Computed values

GaInCu2S4 (I-4)
functional: Boltzmann equation in r2SCAN
ratio of the best direction's lattice thermal conductivity to the worst's at 300 K by the Boltzmann equation in r2SCAN: 1.07
lattice thermal conductivity in its worst direction at 300 K by the Boltzmann equation in r2SCAN: 7.57 W/(m K)
mean width of the phonons, as a share of their frequency, in r2SCAN at 300 K: 2.5 %
mean lattice thermal conductivity at 300 K by the Boltzmann equation in r2SCAN: 7.91 W/(m K)

NpTl4O5 (I4/m)
functional: Boltzmann equation in r2SCAN+rVV10
remark: without scattering by spins
ratio of the best direction's lattice thermal conductivity to the worst's at 300 K by the Boltzmann equation in r2SCAN: 1.76
lattice thermal conductivity in its worst direction at 300 K by the Boltzmann equation in r2SCAN: 1.07 W/(m K)
mean lattice thermal conductivity in r2SCAN with dispersion forces at 300 K: 1.34 W/(m K)